Formula	Symmetry	Theory	Result
Sn4Pd	Ccce, orthorhombic	r2SCAN	density 8.00 g/cm³; energy above competing phases 55 meV/atom; cohesive energy 3.58 eV/atom; states at Fermi level 0.32 per eV per atom
cesium tellurite	P63, hexagonal	PBE	density 4.34 g/cm³; cohesive energy 3.66 eV/atom